DFT results

- NaLiMnO3 (space group C2/m): hybrid DFT (HSE06) theoretical least direct gap 3.78 eV